Calculated properties

Formula  Symmetry  Theory  E_f [eV atom⁻¹]
monoclinic Rb2AgHg  P21/m, #11  DFT (r2SCAN)  -0.10